Simulation summary

NiAs-type CoSb was studied in r2SCAN meta-GGA, where its density equals 8.97 g/cm³ and its states at Fermi level equals 0.489 per eV per atom. Experiment gives it a density of 8.72 g/cm³ (hexagonal). hexagonal RbPd$_3$Pb$_2$ (P6/mmm) was studied in r2SCAN meta-GGA, where its density equals 9.49 g/cm³, its energy above competing phases equals 76 meV/atom, its cohesive energy equals 3.37 eV/atom and its states at Fermi level equals 0.42 per eV per atom. rhombohedral Sn$_3$Ge$_2$Br$_8$ (R$\bar{3}$m) was studied in r2SCAN+rVV10, where its density equals 4.45 g/cm³, its energy above competing phases equals 52 meV/atom and its cohesive energy equals 2.99 eV/atom. Within r2SCAN meta-GGA, tetragonal CsLaIrH$_5$ (P4/nmm) is found to have a density of 5.82 g/cm³ and a cohesive energy of 3.50 eV/atom. rhombohedral Cu$_3$VTe$_3$Se (R3m) was studied in r2SCAN meta-GGA, where its density equals 5.90 g/cm³, its energy above competing phases equals 2 meV/atom and its cohesive energy equals 3.58 eV/atom. Within r2SCAN meta-GGA, monoclinic NaCl$_2$ (C2/m) is found to have a density of 2.07 g/cm³ and a cohesive energy of 2.61 eV/atom. orthorhombic perovskite BaHfS$_3$ was studied in r2SCAN meta-GGA, where its density equals 5.59 g/cm³, its energy above competing phases equals -22 meV/atom and its cohesive energy equals 5.59 eV/atom. Within r2SCAN meta-GGA, hexagonal SrInAsO (P6$_3$mc) is found to have a density of 5.25 g/cm³ and a cohesive energy of 4.16 eV/atom. Within r2SCAN meta-GGA, CaTc2 (P63/mmc) is found to have a density of 7.18 g/cm³, a cohesive energy of 4.63 eV/atom and a states at Fermi level of 0.782 per eV per atom. hexagonal Ba$_2$Mn$_2$Sb$_2$O (P6$_3$/mmc) was studied in r2SCAN+rVV10, where its density equals 5.63 g/cm³, its energy above competing phases equals -39 meV/atom and its cohesive energy equals 4.23 eV/atom. Li3AgGe (P-6m2) was studied in r2SCAN+rVV10, where its density equals 3.64 g/cm³, its cohesive energy equals 2.56 eV/atom and its states at Fermi level equals 0.229 per eV per atom. tetragonal Li$_2$Hg$_2$Zn (P4/m) was studied in r2SCAN meta-GGA, where its density equals 9.23 g/cm³, its energy above competing phases equals 65 meV/atom, its cohesive energy equals 1.36 eV/atom and its states at Fermi level equals 0.28 per eV per atom. Within r2SCAN+rVV10, monoclinic KCrVO$_6$ (P2$_1$) is found to have a density of 3.24 g/cm³ and a cohesive energy of 5.18 eV/atom. tetragonal CoO$_2$ (I$\bar{4}$2d) was studied in r2SCAN+U, where its density equals 2.64 g/cm³ and its energy above competing phases equals 382 meV/atom. rhombohedral TiMnCuBe$_3$ (R3m) was studied in r2SCAN meta-GGA, where its density equals 4.91 g/cm³, its energy above competing phases equals 183 meV/atom, its cohesive energy equals 3.93 eV/atom and its states at Fermi level equals 0.73 per eV per atom. orthorhombic SeI$_2$Br (Imm2) was studied in r2SCAN meta-GGA, where its density equals 3.57 g/cm³, its energy above competing phases equals 78 meV/atom, its cohesive energy equals 1.58 eV/atom and its states at Fermi level equals 0.16 per eV per atom. Within r2SCAN+D4, Ti5Cl4 (P3m1) is found to have a density of 3.75 g/cm³, an energy above competing phases of 34 meV/atom and a states at Fermi level of 0.30 per eV per atom. Within r2SCAN+rVV10, orthorhombic Li$_2$CuTaSe$_4$ (Pma2) is found to have a density of 4.51 g/cm³, an energy above competing phases of 40 meV/atom and a cohesive energy of 4.25 eV/atom. trigonal Ca$_3$Bi$_2$ (P$\bar{3}$m1) was studied in DFT (PBEsol), where its density equals 5.291 g/cm³, its mean distance to the nearest neighbour equals 3.204 Å, its lattice constant a equals 5.309 Å, its lattice constant c equals 6.919 Å and its mean distance from the Ca site to its first shell of neighbours equals 3.413 Å. Within r2SCAN meta-GGA, UB2C (Pmma) is found to have a density of 10.21 g/cm³, an energy above competing phases of -6 meV/atom, a cohesive energy of 6.86 eV/atom and a states at Fermi level of 0.43 per eV per atom. Within r2SCAN meta-GGA, orthorhombic La$_3$Os (Pnma) is found to have a density of 8.04 g/cm³, an energy above competing phases of 21 meV/atom, a cohesive energy of 5.14 eV/atom and a states at Fermi level of 1.11 per eV per atom. tetragonal SiO$_2$ (I$\bar{4}$2d) was studied in r2SCAN+rVV10, where its density equals 2.31 g/cm³, its energy above competing phases equals 20 meV/atom and its cohesive energy equals 6.54 eV/atom. As measured, SiO2 (hexagonal) has a density of 2650 kg/m³ (298 K). As measured, SiO2 (quartz, P3121) has a cohesive energy of 1851 kJ/mol (0 K). Within r2SCAN meta-GGA, monoclinic BaTeI (C2/m) is found to have a density of 5.41 g/cm³, an energy above competing phases of -14 meV/atom and a cohesive energy of 3.63 eV/atom. orthorhombic Tl$_5$Zn$_2$F$_{13}$ (Cmmm) was studied in r2SCAN meta-GGA, where its density equals 7.92 g/cm³, its energy above competing phases equals 19 meV/atom and its cohesive energy equals 3.41 eV/atom. Within r2SCAN+rVV10, K2MgTe2 (Ibam) is found to have a density of 3.22 g/cm³, an energy above competing phases of -24 meV/atom and a cohesive energy of 2.96 eV/atom. Within r2SCAN+rVV10, trigonal Li$_2$PtF$_6$ (P$\bar{3}$1m) is found to have a density of 5.28 g/cm³, an energy above competing phases of 65 meV/atom and a cohesive energy of 3.94 eV/atom. Experimentally, Li2PtF6 (Na2SnF6 type, P21/c) has a density of 5.33 g/cm³ (direct density measurement). Within DFT (PBE), hexagonal CeCuGe (P6$_3$/mmc) is found to have a density of 7.39 g/cm³, an energy above competing phases of -52 meV/atom, a cohesive energy of 4.46 eV/atom and a states at Fermi level of 1.56 per eV per atom. Ti5Re2Zn (P4/mmm) was studied in r2SCAN meta-GGA, where its density equals 8.92 g/cm³, its cohesive energy equals 5.30 eV/atom and its states at Fermi level equals 0.864 per eV per atom. Within DFT (PBEsol), cubic RhIrGa$_2$ (Fm$\bar{3}$m) is found to have a density of 13.26 g/cm³ and a states at Fermi level of 0.41 per eV per atom. Within DFT (PBE), cubic perovskite PbHfO$_3$ is found to have a density of 9.96 g/cm³, an energy above competing phases of 46 meV/atom and a cohesive energy of 6.21 eV/atom. Within r2SCAN+rVV10, hexagonal Hf$_4$Al$_3$ (P6/mmm) is found to have a density of 9.97 g/cm³, an energy above competing phases of -48 meV/atom, a cohesive energy of 5.87 eV/atom and a states at Fermi level of 0.33 per eV per atom. In the lab, it shows a density of 9.844 g/cm³ (X-ray). Within r2SCAN meta-GGA, hexagonal K$_2$Te (P6$_3$/mmc) is found to have a density of 3.02 g/cm³, an energy above competing phases of 38 meV/atom and a cohesive energy of 2.51 eV/atom. Experimentally, K2Te (Fm-3m) has a cohesive energy of 2.52 eV per atom (heats of formation). Experimentally, K2Te (fluorite, Fm-3m) has a density of 2.52 g/cm³ (pycnometric).